Simulation summary

| crystal | space group | theory | α at 589 nm (direct transitions only) [per μm] | limiting efficiency of a 0.5-micrometre-thick solar cell based on the direct absorption spectrum [%] |
|---|---|---|---|---|
| Mg3ZnPo4 | P-43m | r2SCAN+rVV10 shifted to the HSE06 gap | 4.8 | 30.4 |
| K4O12Pu3Zn | Im-3m | r2SCAN shifted to the HSE06 gap | 7.0 | 20.4 |
| Eu2O7Pb2 pyrochlore | - | r2SCAN shifted to the HSE06 gap | 0.00 | 12.9 |
| Ba2O6OsPr | Fm-3m | r2SCAN shifted to the HSE06 gap | 0.00 | 6.0 |
| MgSc2S4 | Fd-3m | r2SCAN shifted to the HSE06 gap | 0.00 | 5.3 |
| Sr2ZnRhO6 | Fm-3m | r2SCAN shifted to the HSE06 gap | 38 | 26.1 |
| cubic perovskite CsF3Hg | - | r2SCAN shifted to the HSE06 gap | 0.00 | 0.0 |